Computed values

| crystal | symmetry | case | method | change in volume [%] |
|---|---|---|---|---|
| Ba2CuIr | R3m | at 1 GPa | DFT (r2SCAN) | -4.536 |